With r2SCAN, we obtain for Mg$_4$Sb$_2$N (No. 139) a mean Mg Bader volume of 6.1 Å^3, a mean Sb Bader volume of 45.5 Å^3 and a mean N Bader volume of 20.0 Å^3.

Calculations on Ca$_2$PtIn (No. 123) with r2SCAN yield a mean Ca Bader volume of 14.0 Å^3, a mean Pt Bader volume of 32.5 Å^3 and a mean In Bader volume of 37.3 Å^3.

With r2SCAN, we obtain for RhPtCuSn (No. 216) a mean Rh Bader volume of 16.4 Å^3, a mean Pt Bader volume of 18.8 Å^3, a mean Cu Bader volume of 11.0 Å^3 and a mean Sn Bader volume of 14.2 Å^3.

Calculations on Ni$_3$RuGe$_2$ (No. 26) with r2SCAN yield a mean Ni Bader volume of 11.1 Å^3, a mean Ru Bader volume of 15.0 Å^3 and a mean Ge Bader volume of 12.6 Å^3.